Calculations on a nanosheet of WMo2S6 (+4.5% in-plane biaxial strain) with Stillinger-Weber (force field) yield an elastic strain energy of 43.54 meV per atom and an avg. in-plane σ_2D (tension > 0) of 4.944 N/m.
With r²SCAN, we obtain for cubic Laves phase TiCr2 (+2.4% strain along [111], no Poisson relaxation) (remark: doubtful) an elastic strain energy of 7.106 meV per atom.
Calculations on β-MoB [Cmcm] (+1.6% biaxial strain in the (001) plane) with MACE-MPA-0 (machine-learned potential) yield an elastic strain energy of 10.98 meV per atom and a mean in-plane stress (negative in compression) of 10.22 GPa.
With r²SCAN+D4, we obtain for InAl3AsSb3 [Cm] (+1% (001) biaxial strain) an elastic strain energy of 1.793 meV per atom and a mean in-plane stress (negative in compression) of 0.996 GPa.
Calculations on rutile SnO2 (+1% (100) biaxial strain) with optB88-vdW yield an elastic strain energy of 1.840 meV per atom and a mean in-plane stress (negative in compression) of 2.460 GPa.
Calculations on Ir4CoAl5 [P4/mmm] (-1.2% (001) biaxial strain) with SevenNet-0 (machine-learned potential) yield an elastic strain energy of 0.696 meV per atom and a mean in-plane stress (negative in compression) of -0.773 GPa.
With PET-MAD-S 1.6 (machine-learned potential), we obtain for TaNb3AsP3 [Cm] (-1.5% (001) biaxial strain) an elastic strain energy of 7.022 meV per atom and a mean in-plane stress (negative in compression) of -4.557 GPa.
With r²SCAN, we obtain for SnCd3STe3 [P3m1] (-1.6% biaxial strain in the (11-20) plane) an elastic strain energy of 2.693 meV per atom and a mean in-plane stress (negative in compression) of -0.714 GPa.
With MACE-MPA-0 (machine-learned potential), we obtain for In3Ga2As3Sb2 [Imm2] (+3% strain along [010], no Poisson relaxation) an elastic strain energy of 6.691 meV per atom and an axial stress under uniaxial loading (tensile positive) of 2.367 GPa.
Calculations on Ga5Al2As5Sb2 [R3m] (+3% [0001] uniaxial strain) with SG4 yield an elastic strain energy of 7.452 meV per atom and an axial stress under uniaxial loading (tensile positive) of 3.344 GPa.
With PET-OMat-S (machine-learned potential), we obtain for TiNbRu3Ga [Amm2] (+1.5% [001] uniaxial strain) an elastic strain energy of 2.199 meV per atom and an axial stress under uniaxial loading (tensile positive) of 3.211 GPa.
Calculations on Ge3As2Sb [C2/m] (-1.5% (001) biaxial strain) with optPBE-vdW yield an elastic strain energy of 3.580 meV per atom and a mean in-plane stress (negative in compression) of -1.420 GPa.
Calculations on CdZnGeSe4 [I-4] (-1.2% [100] uniaxial strain) with GGA-PBEsol yield an elastic strain energy of 0.321 meV per atom and an axial stress under uniaxial loading (tensile positive) of -0.339 GPa.
Calculations on AlB2-type YSi2 (+2% [0001] uniaxial strain) with HSE (remark: doubtful) yield an elastic strain energy of 2.308 meV per atom.
Calculations on PtCo2PdNi4 [Pmmm] (-0.5% [100] uniaxial strain) with EAM (force field) yield an elastic strain energy of 0.088 meV per atom and an axial stress under uniaxial loading (tensile positive) of -0.459 GPa.
Calculations on Zr3SSe5 [P3m1] (+2% (0001) biaxial strain) with PET-OMat-S+D3(BJ) (machine-learned potential) yield an elastic strain energy of 7.399 meV per atom and a mean in-plane stress (negative in compression) of 2.396 GPa.
Calculations on CaAl2S4 [R-3m] (under +1.5% shear between [1-100] and [0001]) with vdW-DF3-opt2 yield an elastic strain energy of 0.228 meV per atom and a shear component of the stress tensor of 0.221 GPa.
With r²SCAN+SOC, we obtain for Li3MoO3F3 [R3] (-1% (0001) biaxial strain) an elastic strain energy of 0.978 meV per atom and a mean in-plane stress (negative in compression) of -1.569 GPa.
Calculations on Zr3S3SeTe2 [Cm] (+3% biaxial strain in the (001) plane) with r²SCAN+D3(BJ) yield an elastic strain energy of 21.12 meV per atom and a mean in-plane stress (negative in compression) of 4.120 GPa.
Calculations on In2Ga2BAs5 [I-4m2] (+3% [110] uniaxial strain) with GAM yield an elastic strain energy of 4.424 meV per atom and an axial stress under uniaxial loading (tensile positive) of 2.053 GPa.
With MACE-MPA-0+D3(BJ) (machine-learned potential), we obtain for Bi2TeO6 [Cmce] ((100) in-plane biaxial strain of -3%, no out-of-plane cell relaxation) an elastic strain energy of 23.98 meV per atom and a mean in-plane stress (negative in compression) of -10.02 GPa.
Calculations on KNaBeGeCl6 [R3] (+1% biaxial strain in the (0001) plane) with GGA-PBEsol yield an elastic strain energy of 0.138 meV per atom and a mean in-plane stress (negative in compression) of 0.201 GPa.
Calculations on ScBiSb2Se2Te4 [Pm] (+1% (010) biaxial strain) with PET-MAD-S 1.6+D3(BJ) (machine-learned potential) yield an elastic strain energy of 0.995 meV per atom and a mean in-plane stress (negative in compression) of 0.497 GPa.
With PET-OMat-S+D3(BJ) (machine-learned potential), we obtain for C2H2N4O12 [P21/c] ((010) in-plane biaxial strain of +2.4%, no out-of-plane cell relaxation) an elastic strain energy of 0.773 meV per atom and a mean in-plane stress (negative in compression) of 0.342 GPa.